DFT results

galaxite (Al₂MnO₄) by r2SCAN+rVV10 → cell volume (Z = 8) 547.1 Å³, volume per atom 9.770 Å³
CsRbHgO2 (I4mm) by DFT-r2SCAN → cell volume (10 atoms) 267.2 Å³, volume per atom 26.72 Å³
orthorhombic Ti₂PbO₅ (Pmmn, No. 59) by DFT-HSE06 → cell volume 227.2 Å³, number of formula units Z 2
TiSnTaS6 (Cm) by r2SCAN+D3(BJ) → cell volume (18 atoms) 374.2 Å³
trigonal VW₄HfN₆ (P3m1, No. 156) by DFT-r2SCAN (remark: not the ground state; doubtful) → cell volume 121.0 Å³, number of atoms in the cell 12
CaAl2C2 (P-3m1) by DFT-r2SCAN → cell volume (5 atoms) 64.80 Å³
rhombohedral VCsCl₆ (R-3m, No. 166) by DFT-PBEsol → cell volume (hexagonal axes, Z = 3) 691.0 Å³
rhombohedral Ti₂SbTe₂ (R-3m, No. 166) by r2SCAN+D3(BJ) → cell volume (hexagonal axes) 374.1 Å³, number of atoms in the cell 15, volume per atom 24.94 Å³
cubic Zr₃O (Im-3, No. 204) by DFT-PBE → cell volume (32 atoms) 600.0 Å³
orthorhombic ordered Ta₀.₅Nb₀.₅N (Imm2, No. 44) by DFT-PBE → cell volume 87.40 Å³, number of atoms in the cell 8
hexagonal SnAuHf₄N₂ (P-6m2, No. 187) by r2SCAN+rVV10 → cell volume (8 atoms) 128.5 Å³
monoclinic BiCaS₃ (C2/m, No. 12) by r2SCAN+SOC → cell volume 549.0 Å³, number of formula units Z 4, volume per atom 27.45 Å³
orthorhombic AlGe₈Sb (Pmn2₁, No. 31) by r2SCAN+rVV10 → cell volume (40 atoms) 954.4 Å³, volume per atom 23.86 Å³
BaSr3H4I4 (P4mm) by r2SCAN+rVV10 → cell volume 313.7 Å³, number of atoms in the cell 12
Na4Cl3Br (P4/mmm) by DFT-PBEsol → cell volume 172.4 Å³, number of atoms in the cell 8
tetragonal Ti₂La₃N₅I₂ (P4mm, No. 99) by r2SCANh → cell volume 236.0 Å³, number of formula units Z 1
rhombohedral TiZrNSe (R3m, No. 160) by AM05 → cell volume (hexagonal axes, Z = 3) 169.3 Å³
rhombohedral Ru₂Ba₃O₉ (R-3c, No. 167) by DFT-r2SCAN → cell volume (hexagonal axes, Z = 6) 1207 Å³
stannite SnZnAg₂Te₄ by BEEF-vdW → cell volume (16 atoms) 546.6 Å³
VSbSe3 (Pnma) by r2SCAN+rVV10 → cell volume 475.4 Å³, number of atoms in the cell 20
tetragonal Al₃Cu₂Co (P4/mmm, No. 123) by PET-OMat-S (machine-learned potential) → cell volume (6 atoms) 75.95 Å³
monoclinic V₃NbTa (Cm, No. 8) by DFT-r2SCAN → cell volume 152.6 Å³, number of atoms in the cell 10
rhombohedral SnPbNa₂Cl₆ (R3, No. 146) by DFT-PBEsol → cell volume (hexagonal axes) 840.7 Å³, number of atoms in the cell 30, volume per atom 28.02 Å³
La4CoPdI2 (P2/m) by r2SCAN+rVV10 → cell volume (Z = 1) 250.6 Å³, volume per atom 31.32 Å³